DFT results

[PET-OMat-S (machine-learned potential)] L12 TiRh3: lowest optical-branch frequency at the BZ center (negative for an imaginary mode) = 161.8 cm-1
[PET-MAD-S 1.6 (machine-learned potential)] rhombohedral Hg1 Mg2 Te4 Zn1 (R3m, rhombohedral): lowest optical-branch frequency at the BZ center (negative for an imaginary mode) = 21.43 cm-1
[r²SCAN] hexagonal Ag1 Ge1 Li1 (P6_3/mmc, hexagonal): lowest optical-branch frequency at the BZ center (negative for an imaginary mode) = 30.99 cm-1
[SevenNet-0 (machine-learned potential)] MgGeN2 (R-3m): lowest optical-branch frequency at the BZ center (negative for an imaginary mode) = 160.0 cm-1
[PBEsol] trigonal trimagnesium diantimonide (P-3m1, trigonal), under an applied pressure of 4 GPa: lowest optical-branch frequency at the BZ center (negative for an imaginary mode) = 83.79 cm-1
[r²SCAN] tetragonal Re1 W3 (P4_2/mmc, tetragonal): lowest optical-branch frequency at the BZ center (negative for an imaginary mode) = 86.48 cm-1
[LDA] CuPt-ordered In2PAs (R3m), +1% uniaxial strain along [0001]: lowest optical-branch frequency at the BZ center (negative for an imaginary mode) = 47.74 cm-1
[LDA] In2PSb (P3m1), at 3 GPa: lowest optical-branch frequency at the BZ center (negative for an imaginary mode) = 26.72 cm-1
[PBEsol] hexagonal palladium monosulfide (P6_3/mmc, hexagonal): lowest optical-branch frequency at the BZ center (negative for an imaginary mode) = 88.22 cm-1
[PBE] rhombohedral As1 Ga4 P2 Sb1 (R3m, rhombohedral): lowest optical-branch frequency at the BZ center (negative for an imaginary mode) = 42.25 cm-1
[PET-OMat-S (machine-learned potential)] rhombohedral B1 Ga1 P2 (R3m, rhombohedral): lowest optical-branch frequency at the BZ center (negative for an imaginary mode) = 126.1 cm-1
[MACE-MPA-0+D3(BJ) (machine-learned potential)] half-Heusler LuNiBi (F-43m): lowest optical-branch frequency at the BZ center (negative for an imaginary mode) = 135.9 cm-1
[PBEsol] MgIn2S4 (Fd-3m): lowest optical-branch frequency at the BZ center (negative for an imaginary mode) = 47.27 cm-1, directionally averaged lattice thermal conductivity κ_L at 300 K = 6.130 W/(m·K), average κ_L at 300 K (isotopically pure) = 6.144 W/(m·K)
[PET-OMat-S (machine-learned potential)] tetragonal Sn1 Ti1 Y1 (P4/nmm, tetragonal): lowest optical-branch frequency at the BZ center (negative for an imaginary mode) = 78.47 cm-1
[r²SCAN] hcp elemental cadmium (P6_3/mmc, hexagonal): lowest optical-branch frequency at the BZ center (negative for an imaginary mode) = 36.50 cm-1
[SevenNet-0 (machine-learned potential)] rhombohedral I1 Mn2 P1 (R-3m, rhombohedral) (remark: not the ground state; doubtful: it relaxed to a cell whose proportions differ from the given one's by over 8%): lowest optical-branch frequency at the BZ center (negative for an imaginary mode) = 13.53 cm-1
[PBEsol] trigonal Mo1 P3 Ta1 W1 (P3m1, trigonal): lowest optical-branch frequency at the BZ center (negative for an imaginary mode) = 127.5 cm-1, 300 K lattice-scattering resistivity in the basal plane = 21.07 uOhm cm, c-axis ρ_e-ph at 300 K = 13.48 uOhm cm, electron-phonon coupling constant λ = 0.319, mean free path l_e of conduction electrons at 300 K = 7.585 nm
[PBEsol] cubic barium difluoride (Fm-3m, cubic), ε_[001] = +1.2%, uniaxial: lowest optical-branch frequency at the BZ center (negative for an imaginary mode) = 181.1 cm-1, directionally averaged lattice thermal conductivity κ_L at 300 K = 6.213 W/(m·K), phonon thermal conductivity κ_ph in the plane normal to c at 300 K = 6.197 W/(m·K), c-axis lattice thermal conductivity at 300 K = 6.245 W/(m·K), average κ_L at 300 K (isotopically pure) = 6.227 W/(m·K) [lab value: unstrained BaF2 (Fm-3m): thermal conductivity 0.109 W/(cm K), or 10.9 W/(m K) (single crystal, 305 K); unstrained BaF2 (cubic, Fm-3m): thermal conductivity 11.7 W/(m K) (286 K); unstrained BaF2 (fluorite, Fm-3m): thermal conductivity 12 W/(m K) (300 K)]
[r²SCAN] rhombohedral Nb3 W5 (R32, rhombohedral): lowest optical-branch frequency at the BZ center (negative for an imaginary mode) = 107.6 cm-1
[MACE-MPA-0 (machine-learned potential)] VTaSi2 (P-6m2): lowest optical-branch frequency at the BZ center (negative for an imaginary mode) = 68.90 cm-1
[LDA] tetragonal Se1 Si1 Ti1 (P4/nmm, tetragonal): lowest optical-branch frequency at the BZ center (negative for an imaginary mode) = 143.6 cm-1
[PBEsol] tetragonal Al1 In2 P3 (I-4m2, tetragonal): lowest optical-branch frequency at the BZ center (negative for an imaginary mode) = 62.77 cm-1, directionally averaged lattice thermal conductivity κ_L at 300 K = 30.18 W/(m·K), phonon thermal conductivity κ_ph in the plane normal to c at 300 K = 33.68 W/(m·K), average κ_L at 300 K (isotopically pure) = 30.26 W/(m·K)
[MACE-MPA-0 (machine-learned potential)] trigonal Bi2 O6 Sr1 (P-31m, trigonal): lowest optical-branch frequency at the BZ center (negative for an imaginary mode) = 79.52 cm-1
[PET-OMAD-S+D3(BJ) (machine-learned potential)] tetragonal Cd2 Mg1 Se4 Zn1 (I-4, tetragonal): lowest optical-branch frequency at the BZ center (negative for an imaginary mode) = 43.95 cm-1